| formula | symmetry | theory | result |
|---|---|---|---|
| CePtSn | Pnma | r2SCAN | Re εr at 633 nm wavelength 3.0; imaginary permittivity ε″ at 633 nm 17 |
| BaNiCo2Cl8 | P-3 | r²SCAN+U | electron effective mass in the ab plane 19 m₀; electron m* (∥ c) 9.7 m₀ |
| Li2Cd2O3 | C2/m | r²SCAN shifted to the HSE06 gap | zero-frequency electronic refractive index 2.06; optical permittivity ε_opt 4.26; real refractive index (589 nm) 2.18; Δn (long-wavelength limit) 0.134; birefringence value (Δn) at λ = 589 nm 0.172; energy at which direct absorption first reaches 1 per micrometre 2.63 eV |
| SrAg2InAl | Imm2 | r2SCAN | G 18.0 GPa; Young's modulus 48.7 GPa; Poisson's ratio (μ) 0.36; theoretical density 6.18 g/cc; bulk modulus 55.7 GPa; universal anisotropy index A^U 0.92 |
| ordered PbS0.25Se0.25Te0.5 | R3m | PBEsol | lowest zone-centre optic mode frequency (negative when imaginary) 26.68 cm-1 |
| SnGePb | P3m1 | PET-OMat-S (machine-learned potential) | bulk modulus K 34 GPa |
| LiFe3Cl8 | C2/m | r²SCAN+U+rVV10 | hole mass along the a-axis 2.7 m₀; hole effective mass along the b axis 7.8 m₀ |
| tetragonal MgF2 | - | r2SCAN | rms vibrational amplitude of magnesium in the c direction at 298 K 0.069 Å; r.m.s. amplitude of thermal vibration of Mg transverse to the c-axis at T = 298 K 0.079 Å; rms vibrational amplitude of fluorine in the c direction at 298 K 0.082 Å; r.m.s. amplitude of thermal vibration of F transverse to the c-axis at T = 298 K 0.095 Å |